DFT results

When Pt9Si2Sb (P4/mmm) is calculated with DFT (r2SCAN), the free-carrier plasma energy without interband screening is 2.77 eV, the minimum principal-axis bare plasma energy ħω_p,min is 2.27 eV, the energy of the lowest plasmon mode is 21.07 eV, the solar absorptivity of the opaque material is 47 %, the VLT (10 nm film) is 9 % and the hyperbolic bandwidth is 0.00 eV.